Computed values

[r2SCAN] Cs₃H₇Mg₂ in I4/mmm: splitting of the top two valence bands = 0.19 eV
[r2SCAN+rVV10] Ba2MgBr6 in P21/c: splitting of the top two valence bands = 0.03 eV
[r2SCAN] AlCaHSn in P3m1: splitting of the top two valence bands = 0.00 eV
[r2SCAN+rVV10] Al₂Te₃ (aluminum telluride) in Cc: splitting of the top two valence bands = 0.13 eV
[r2SCAN+rVV10] C₁₃H₁₉ClGeN₂ in P1̄: splitting of the top two valence bands = 0.06 eV
[r2SCAN+rVV10] UO2(H2PO2)2·H2O in P21/c: splitting of the top two valence bands = 0.01 eV
[r2SCAN] Na4Tb3BiS8 in R-3m: splitting of the top two valence bands = 0.43 eV
[r2SCAN+rVV10] CdKSe₂Tl in C2/m: splitting of the top two valence bands = 0.55 eV
[r2SCAN+rVV10] CaFrPS₄ in P2₁/m: splitting of the top two valence bands = 0.11 eV
[r2SCAN] rhombohedral barium bismuthate in R3̄: splitting of the top two valence bands = 1.43 eV
[r2SCAN+rVV10] Ba5Sb2OSe in P4/mmm: splitting of the top two valence bands = 0.00 eV